Computed values

Within DFT-r2SCAN, BaGe(AsO4)2 (#12) is found to have a vibrational entropy (50 K) of 22 J/(mol K), a vibrational entropy (100 K) of 66 J/(mol K), a vibrational entropy (200 K) of 157 J/(mol K), a vibrational entropy (298 K) of 235 J/(mol K), a vibrational entropy (600 K) of 407 J/(mol K) and a vibrational entropy (1000 K) of 550 J/(mol K).

AgCr(SO4)2 (C2/m) was studied in r²SCAN+U, where its vibrational entropy (50 K) equals 28 J/(mol K), its vibrational entropy (100 K) equals 73 J/(mol K), its vibrational entropy (200 K) equals 157 J/(mol K), its vibrational entropy (298 K) equals 227 J/(mol K), its vibrational entropy (600 K) equals 386 J/(mol K) and its vibrational entropy (1000 K) equals 524 J/(mol K).

Within DFT-r2SCAN, YbCuAl2 (#166) is found to have a vibrational entropy (50 K) of 14.4 J/(mol K), a vibrational entropy (100 K) of 45.2 J/(mol K), a vibrational entropy (200 K) of 96.0 J/(mol K), a vibrational entropy (298 K) of 131.6 J/(mol K), a vibrational entropy (600 K) of 198.4 J/(mol K) and a vibrational entropy (1000 K) of 248.8 J/(mol K).

Within DFT-r2SCAN, Cu2FeSiS4 (I-42m) is found to have a vibrational entropy (50 K) of 22.4 J/(mol K), a vibrational entropy (100 K) of 68.8 J/(mol K), a vibrational entropy (200 K) of 155.2 J/(mol K), a vibrational entropy (298 K) of 220.8 J/(mol K), a vibrational entropy (600 K) of 350.4 J/(mol K) and a vibrational entropy (1000 K) of 450.4 J/(mol K).

Within DFT-r2SCAN, KBO2 (R-3c) is found to have a vibrational entropy (50 K) of 7.6 J/(mol K), a vibrational entropy (100 K) of 26.4 J/(mol K), a vibrational entropy (200 K) of 58.0 J/(mol K), a vibrational entropy (298 K) of 81.6 J/(mol K), a vibrational entropy (600 K) of 134.4 J/(mol K) and a vibrational entropy (1000 K) of 179.6 J/(mol K). As measured, KBO2 (R-3c) has a standard entropy of 79.98 J/(mol K) (298 K).

Within DFT-r2SCAN, η-MgZn2 is found to have a vibrational entropy (50 K) of 9.3 J/(mol K), a vibrational entropy (100 K) of 34.2 J/(mol K), a vibrational entropy (200 K) of 75.6 J/(mol K), a vibrational entropy (298 K) of 103.2 J/(mol K), a vibrational entropy (600 K) of 153.9 J/(mol K) and a vibrational entropy (1000 K) of 192.0 J/(mol K).

hexagonal tungsten carbide (WC) (#187) was studied in DFT-r2SCAN, where its vibrational entropy (50 K) equals 1.0 J/(mol K), its vibrational entropy (100 K) equals 6.2 J/(mol K), its vibrational entropy (200 K) equals 19.6 J/(mol K), its vibrational entropy (298 K) equals 31.8 J/(mol K), its vibrational entropy (600 K) equals 60.0 J/(mol K) and its vibrational entropy (1000 K) equals 84.0 J/(mol K). In the lab, it shows a standard entropy of 7.74 cal/(mol K) (298 K).

Within DFT-r2SCAN, Pd13Te3 (Fd-3m) is found to have a vibrational entropy (50 K) of 114 J/(mol K), a vibrational entropy (100 K) of 291 J/(mol K), a vibrational entropy (200 K) of 533 J/(mol K), a vibrational entropy (298 K) of 685 J/(mol K), a vibrational entropy (600 K) of 960 J/(mol K) and a vibrational entropy (1000 K) of 1163 J/(mol K).

Within DFT-r2SCAN, reidite-type hafnium silicate (HfSiO4) is found to have a vibrational entropy (50 K) of 3.6 J/(mol K), a vibrational entropy (100 K) of 15.6 J/(mol K), a vibrational entropy (200 K) of 50.4 J/(mol K), a vibrational entropy (298 K) of 84.0 J/(mol K), a vibrational entropy (600 K) of 165.6 J/(mol K) and a vibrational entropy (1000 K) of 235.8 J/(mol K).

Within r²SCAN+rVV10, Ba2MgS3 (#62) is found to have a vibrational entropy (50 K) of 23.4 J/(mol K), a vibrational entropy (100 K) of 70.2 J/(mol K), a vibrational entropy (200 K) of 148.2 J/(mol K), a vibrational entropy (298 K) of 201.6 J/(mol K), a vibrational entropy (600 K) of 302.4 J/(mol K) and a vibrational entropy (1000 K) of 378.0 J/(mol K).

Within r²SCAN+rVV10, BiSbTe (#62) is found to have a vibrational entropy (50 K) of 34.5 J/(mol K), a vibrational entropy (100 K) of 73.2 J/(mol K), a vibrational entropy (200 K) of 121.2 J/(mol K), a vibrational entropy (298 K) of 150.3 J/(mol K), a vibrational entropy (600 K) of 201.9 J/(mol K) and a vibrational entropy (1000 K) of 240.0 J/(mol K).

Within DFT-r2SCAN, KNaAl2O(AsO4)2 (#62) is found to have a vibrational entropy (50 K) of 22 J/(mol K), a vibrational entropy (100 K) of 76 J/(mol K), a vibrational entropy (200 K) of 186 J/(mol K), a vibrational entropy (298 K) of 282 J/(mol K), a vibrational entropy (600 K) of 496 J/(mol K) and a vibrational entropy (1000 K) of 675 J/(mol K).